{"compound": "cesium thallium tungsten chloride CsTlWCl6", "space_group": "P312, No. 149", "method": "r2SCAN+U+rVV10", "computed direct band gap [eV]": 1.43, "computed E_gap with SO coupling [eV]": 1.36}
{"compound": "Y4CuTe3", "space_group": "Cmcm", "system": "neutral Cu vacancy, Cu-rich", "method": "r2SCAN", "formation energy E_f [eV]": 1.24}
{"compound": "Y6Ge2As3Te", "space_group": "C2/m, No. 12", "method": "r2SCAN+rVV10", "real part of the dielectric function at 633 nm": 4.6, "optical dielectric constant (imaginary part, 633 nm)": 8.9}
{"compound": "TeSe2", "space_group": "R-3m", "method": "r2SCAN+rVV10", "energy above the convex hull [meV/atom]": 48, "cohesive energy Ec [eV atom⁻¹]": 2.60, "density [g/cm^3]": 5.17, "spin-orbit-corrected formation energy per atom [eV atom⁻¹]": 0.046}
{"compound": "magnesium cadmium zinc sulfide Mg2CdZn3S6", "space_group": "P3m1, No. 156", "method": "MACE-MPA-0 (machine-learned potential)", "remark": "without LO-TO splitting", "ω_max(Γ) [1/cm]": 323}
{"compound": "CaTiIr2Ga", "space_group": "I-4m2", "method": "r2SCAN", "Ca 3d PDOS at EF (states/eV/Ca atom)": 0.22, "Ti 3d PDOS at EF (states/eV/Ti atom)": 0.84, "Ir 5d PDOS at EF (states/eV/Ir atom)": 0.29, "Ga 4s PDOS at EF (states/eV/Ga atom)": 0.097, "Ga 4p PDOS at EF (states/eV/Ga atom)": 0.22}
{"compound": "potassium americium oxide K5AmO6", "space_group": "C2/m, No. 12", "method": "r2SCAN", "hole eff. mass (a direction) [m₀]": 6.5, "hole effective mass perpendicular to the ab plane [m₀]": 10, "effective hole mass parallel to b [m₀]": 23}
{"compound": "strontium magnesium germanide SrMgGe", "space_group": "Pnma, No. 62", "system": "interstitial germanium (Ge_i), in the growth that favours it most", "method": "r2SCAN with HSE06 band edges", "formation energy E_f of the defect with charge +2 for a Fermi level at the top of the valence band [eV]": 2.64, "formation energy E_f of the defect with charge +1 for a Fermi level at the top of the valence band [eV]": 2.48, "formation energy E_f of the defect with charge 0 for a Fermi level at the top of the valence band [eV]": 2.33}
{"compound": "Ba8P4OF2", "space_group": "I4/mmm", "method": "r2SCAN+rVV10", "density [g/cm^3]": 4.73}
{"compound": "Tb2Te4O11", "space_group": "C2/c, No. 15", "method": "r2SCAN", "remark": "4f levels left out", "energy above the convex hull [meV/atom]": 0.0, "density [g/cm^3]": 6.71, "spin-orbit-corrected formation energy per atom [eV atom⁻¹]": -1.991}
{"compound": "palladium telluride PdTe5", "space_group": "P2/m, No. 10", "method": "r2SCAN+rVV10", "46 component of the elastic stiffness tensor in Voigt notation [GPa]": -9.3}
{"compound": "Ti6CrFe14Si7", "space_group": "R-3", "method": "r2SCAN", "average volume per atom [Å³ per atom]": 11.2}
{"compound": "LiTb5Sn3 intermetallic", "space_group": "P63/mcm, No. 193", "method": "r2SCAN", "11 component of the elastic stiffness tensor in Voigt notation [GPa]": 111, "12 component of the elastic stiffness tensor in Voigt notation [GPa]": 49.8, "13 component of the elastic stiffness tensor in Voigt notation [GPa]": 31.7, "33 component of the elastic stiffness tensor in Voigt notation [GPa]": 108, "44 component of the elastic stiffness tensor in Voigt notation [GPa]": 35.7}
{"compound": "TlGaSSe", "space_group": "P63mc, No. 186", "system": "+3.6% biaxial strain in the (0001) plane, other dimensions held", "method": "rVV10", "mean distance to the closest neighbouring atom [angstrom]": 2.619, "shortest bond length from Tl to its first coordination sphere [angstrom]": 2.715, "longest Tl–neighbour distance in the first coordination sphere [angstrom]": 2.751}
{"compound": "delafossite LaCuO2", "space_group": "R-3m, No. 166", "method": "r2SCAN", "thermal pressure slope ∂Pth/∂T along a at 300 K [MPa/K]": 1.1, "compressive thermal stress along b per unit temperature rise in a fixed cell at 300 K [MPa/K]": 1.1, "c-axis thermal pressure coefficient at 300 K [MPa/K]": 1.3}
{"compound": "MnGe2F6", "space_group": "P21/c, No. 14", "method": "r2SCAN+U", "average spin moment per Mn atom including induced moments [μ_B]": 5}
{"compound": "Na5Ag2Tl5 intermetallic", "space_group": "R-3m, No. 166", "system": "(11-26) face", "method": "r2SCAN", "surface energy [J/m2]": 0.40}
{"compound": "MnAu5Al2 intermetallic", "space_group": "Pbam, No. 55", "method": "r2SCAN", "largest on-site spin moment (sphere-integrated) [μ_B]": 4.07, "ΔE (lowest non-altermagnetic order minus lowest altermagnetic order) [meV per magnetic atom]": -64}
{"compound": "Rb2Pd2Hg intermetallic", "space_group": "R-3m, No. 166", "method": "r2SCAN+rVV10", "remark": "the magnetic order is undecided", "magnetic moment per atom [μ_B/atom]": 0.03}
{"compound": "Ca5Si2Sb", "space_group": "I4/mcm, No. 140", "method": "r2SCAN", "number of electrons per f.u. not assigned to any atom": 0.33}
{"compound": "silver bismuth fluoride AgBiF4", "space_group": "I41/amd, No. 141", "method": "r2SCAN", "compression modulus [GPa]": 83}
{"compound": "WV2TaC4", "space_group": "Pmm2", "method": "PBEsol", "frequency of the lowest Γ-point optical mode (negative values denote imaginary frequencies) [1/cm]": 106.9}
{"compound": "cobalt gallium germanide Co2GaGe2", "space_group": "P-3m1, No. 164", "method": "r2SCAN", "real part of the dielectric function at 633 nm": 3.2, "optical dielectric constant (imaginary part, 633 nm)": 19}
{"compound": "sodium neodymium bismuth telluride Na2NdBiTe4", "space_group": "P2/m, No. 10", "method": "r2SCAN+rVV10", "hole effective mass at 14° from the a axis [m₀]": 0.46, "effective hole mass parallel to b [m₀]": 0.52, "hole effective mass mh* at 14° from the (001) normal [m₀]": 1.1}
{"compound": "dysprosium silver telluride DyAgTe2", "space_group": "P-421m, No. 113", "method": "r2SCAN+rVV10 and r2SCAN", "αe": 0.739, "binding energy of the electron polaron [meV]": 13, "e⁻ polaron eff. mass [m₀]": 0.39, "valence-band Fröhlich constant": 0.794, "binding energy of the hole polaron [meV]": 14, "hole polaron effective mass [m₀]": 0.48}
{"compound": "Sc2MgPd3", "space_group": "P4/mmm", "method": "r2SCAN", "average volume per atom [Å³ per atom]": 17.2}
{"compound": "gadolinium niobium oxide Gd3NbO7", "space_group": "Pc, No. 7", "method": "r2SCAN", "electron mass 2° off the c-axis [m₀]": 1.8, "electron effective mass m* along a direction tilted 2° from the reciprocal axis a* [m₀]": 35, "me* along b [m₀]": 39}
{"compound": "AlNbCN", "space_group": "P3m1, No. 156", "system": "neutral missing niobium atom (V_Nb) (next to 4 C), 36-atom cell, from the pure elements", "method": "PET-OMat-S (machine-learned potential)", "formation energy E_f [eV]": 5.70}
{"compound": "lithium promethium thulium telluride Li3PmTm2Te6", "space_group": "C2/m, No. 12", "method": "r2SCAN+rVV10", "hole effective mass perpendicular to the ab plane [m₀]": 0.31, "effective hole mass parallel to b [m₀]": 1.0, "hole eff. mass (a direction) [m₀]": 1.0}
{"compound": "Ga2PaBr6", "space_group": "R-3", "method": "HSE06", "computed band-gap energy [eV]": 3.10}
{"compound": "BiInO3", "space_group": "Pnma", "method": "r2SCAN shifted to the HSE06 gap with spin–orbit coupling", "index of refraction along a at a wavelength of 589 nm": 2.45, "index of refraction for b-polarized light (589 nm)": 2.50, "refractive index for 589 nm light polarised parallel to the c-axis": 2.51}
{"compound": "Hf3Te2Se", "space_group": "R32", "method": "PET-OMat-S (machine-learned potential)", "frequency of the lowest Γ-point optical mode (negative values denote imaginary frequencies) [1/cm]": 89.39}